First-principles data

Ca4Ir [No. 221], Au_Ir defect, 1-in-8 replacement by HISS -> density of states within about 0.4 eV of the Fermi level 0.497 states/eV per atom